Task: estimate the r2SCAN result for orthorhombic Mg2CoB6 (Pbam).
Answer: R(450 nm) 40 %, R(550 nm) 42 %, R(633 nm) 41 % and R(650 nm) 41 %

Q: What does PET-OMAD-S (machine-learned potential) give for monoclinic AgZn4Al2 (C2/m) (remark: without LO-TO splitting)?
A: The ω_max(Γ) is 406 1/cm.